compound, symmetry, method, result
V6FeGe, "Pm-3, No. 200", PBE, cell volume (Z = 1) 104.7 Å³; volume per atom 13.09 Å³
RbTiO3, "P-1, No. 2", r²SCAN, conventional cell volume (20 atoms) 315.6 Å³
TiCr2, Fd-3m, PET-OMat-S (machine-learned potential), cell volume V (24 atoms) 322.2 Å³; volume per atom 13.42 Å³
Ba2La2O5, "P4/mmm, No. 123", LDA, unit-cell volume (9 atoms) 176.2 Å³
Cu2C3Se2, "P-3m1, No. 164", r²SCAN, unit cell volume 239.0 Å³; number of atoms in the cell 14; volume per atom 17.07 Å³
Sc3Rh5Si2, "P4/mbm, No. 127", r²SCAN, unit cell volume 311.6 Å³; number of atoms in the cell 20; volume per atom 15.58 Å³
PrPdZn4, "P-6m2, No. 187", r²SCAN, volume of the conventional unit cell (6 atoms) 105.6 Å³
matlockite-type BaFBr, "P4/nmm, No. 129", PET-MAD-S 1.6 (machine-learned potential), unit cell volume (Z = 2) 153.0 Å³
YO2, "C2/m, No. 12", PBEsol, volume of the conventional unit cell (12 atoms) 151.6 Å³; volume per atom 12.63 Å³
BaSr3Pt2I2, "Pm, No. 6", PET-MAD-S 1.6 (machine-learned potential), conventional cell volume 267.8 Å³; number of atoms in the cell 8; volume per atom 33.48 Å³
Ta6Cd3Ag, "Amm2, No. 38", WC, conventional cell volume (20 atoms) 366.6 Å³
BaFe2SnO6, "P4/mmm, No. 123", MACE-MPA-0 (machine-learned potential), unit cell volume 125.5 Å³; number of formula units Z 1; volume per atom 12.54 Å³
CsRb2MgCl5, "Immm, No. 71", PET-OMat-S (machine-learned potential), unit cell volume (Z = 2) 595.1 Å³
L12 MnPt3, "Pm-3m, No. 221", PBE, volume of the conventional unit cell (4 atoms) 60.51 Å³
rock-salt cobalt monoxide, "Fm-3m, No. 225", "r2SCAN+U, at 300 K with vibrations", unit cell volume (8 atoms) 78.40 Å³
Gd6TeO12, "R-3, No. 148", MACE-MPA-0 (machine-learned potential), "cell volume (hexagonal axes, 57 atoms) 824.3 Å³"